At the r2SCAN level, ZnAlON (Pca21) shows a unit-cell volume (16 atoms) of 176.2 Å³.
At the BEEF-vdW level, VOF2 (Imm2) shows a unit cell volume of 105.4 Å³ and a number of formula units Z of 2.
According to r2SCAN, CaSnF6 (Fm-3m) has a volume of the conventional unit cell (32 atoms) of 598.4 Å³.
At the r2SCAN level, FeNi6Ge (Fm-3m) shows a cell volume V (32 atoms) of 351.0 Å³.
At the r2SCAN level, SrNi3Zn2 (P6/mmm) shows a cell volume (18 atoms) of 276.8 Å³.
At the MACE-MPA-0+D3(BJ) (machine-learned potential) level, KAgBrI (R3m) shows a unit cell volume (hexagonal axes) of 379.5 Å³ and a number of formula units Z of 3.
At the r2SCAN level, BaMgIrO6 (P312) shows a volume of the conventional unit cell (Z = 1) of 134.5 Å³.
According to MACE-MPA-0 (machine-learned potential), PdSi (P213) has a conventional cell volume of 113.2 Å³, a number of formula units Z of 4 and a volume per atom of 14.16 Å³.
At the PET-MAD-S 1.6 (machine-learned potential) level, TiRh6Au2 (Immm) shows a cell volume V of 264.1 Å³ and a number of formula units Z of 2.
According to PBE, SnSrTi2O6 (P4/mmm) has a unit cell volume of 122.8 Å³ and a number of atoms in the cell of 10.
At the PBEsol level, GaSb2P3 (I-4m2) shows a unit cell volume (Z = 2) of 301.8 Å³.
At the r2SCAN level, Rb2Na2Au2Te5 (Imm2) shows a volume of the conventional unit cell of 725.1 Å³ and a number of atoms in the cell of 22.